Simulation summary

crystal  space group  theory  result
NbZr3CN3  Pmm2, #25  PBEsol  isotropic shear modulus μ (Hill approximation) 170.2 GPa; isotropic Young's modulus in the Voigt–Reuss–Hill (VRH) scheme 423.1 GPa; ν_H 0.243; longitudinal sound speed in the polycrystalline material 8.178 km s⁻¹; aggregate shear-wave velocity V_S 4.768 km s⁻¹; Debye temperature from elastic constants 694.4 K
Ba2GaSe  Cmcm, #63  PET-MAD-S 1.6 (machine-learned potential)  isotropic shear modulus μ (Hill approximation) 17.36 GPa; isotropic Young's modulus in the Voigt–Reuss–Hill (VRH) scheme 43.85 GPa; ν_H 0.263; longitudinal sound speed in the polycrystalline material 3.352 km s⁻¹; aggregate shear-wave velocity V_S 1.902 km s⁻¹; Debye temperature from elastic constants 189.6 K
BaHgGe  P6_3/mmc, #194  SevenNet-0 (machine-learned potential)  isotropic shear modulus μ (Hill approximation) 11.33 GPa; isotropic Young's modulus in the Voigt–Reuss–Hill (VRH) scheme 30.62 GPa; elastic modulus C11 58.60 GPa; elastic modulus C12 36.18 GPa; elastic modulus C13 24.25 GPa; elastic modulus C33 36.83 GPa
La9Mn2Sn3  P-3m1, #164  PET-OMat-S (machine-learned potential)  isotropic shear modulus μ (Hill approximation) 19.85 GPa; isotropic Young's modulus in the Voigt–Reuss–Hill (VRH) scheme 51.00 GPa; elastic modulus C11 67.37 GPa; elastic modulus C12 27.55 GPa; elastic modulus C13 23.65 GPa; elastic modulus C33 70.76 GPa